First-principles data

MS-PBEl gives Ta4Pt3 (P6/mmm) a volume of 16 Å³ per atom.